Simulation summary

GGA-PBEsol run on Cu2Sn3 (space group P6_3/mmc, no. 194) finished: unit cell volume (10 atoms) = 203.0 Å³
r2SCAN+rVV10 run on CdS (space group R-3, no. 148) finished: cell volume (hexagonal axes, 36 atoms) = 1029 Å³
r²SCAN run on TiOBr (space group Pmmn) finished: unit cell volume = 116.4 Å³, number of formula units Z = 2
DFT-LDA run on antiperovskite Ca3OPb (space group Pm-3m, no. 221) finished: cell volume (5 atoms) = 106.3 Å³